DFT results

Formula	Symmetry	Theory	Result
GeSc2Se2Te2	Imm2	r²SCAN	cell volume 371.5 Å³; number of formula units Z 2; volume per atom 26.53 Å³
Ti7Mn8Ga	P4mm	r²SCAN	cell volume V 224.6 Å³; number of atoms in the cell 16